First-principles data

## crystalline Zr₃ScC₄ in contact with HfO₂
r2SCAN with HSE06 band edges results
remark: a learned potential made the glass; doubtful
hole barrier: 4.546 eV

## Y₃Al₂Sn₄ [C2/m]
r²SCAN results
theoretical band gap: 0.00 eV

## MgMnCoPt [F4̄3m], in the MgMnRhPt lattice
rMS-RPBEl results
net magnetic moment: 1.30 μB per atom

## 211 MAX phase Ta₂AlC
r²SCAN results
percent change of axes for 1 percent of volume (a): 0.33
percent change of axes for 1 percent of volume (c): 0.34

## Zr₄GaAsN₂ [P6̄m2]
r²SCAN results
mean Bader charge (Zr): 1.65 e
mean Bader charge (Ga): -1.17 e
mean Bader charge (As): -1.47 e
mean Bader charge (N): -1.97 e

## MnFeGa₂ [P4/mmm]
r²SCAN results
density: 7.72 g/cm³
energy above competing phases: 25 meV/atom
cohesive energy: 3.55 eV/atom
states at Fermi level: 0.35 per eV per atom

## Zn₂CdHgS₃Se [Pm], (001) biaxial strain, ε_∥ = +2.4%, ε_⊥ = 0
Stillinger-Weber (force field) results
energy relative to the unstrained cell: 13.40 meV/atom
mean in-plane stress, positive in tension: 3.734 GPa

## FeV₂O₅ [Cmcm]
r2SCAN+U shifted to the HSE06 gap results
refractive index at long wavelengths: 2.65
electronic permittivity: 7.03
birefringence at long wavelengths: 0.665
birefringence at 589 nm: 2.280
onset of direct absorption at 1 per μm: 1.56 eV
theoretical onset above band gap: 0.17 eV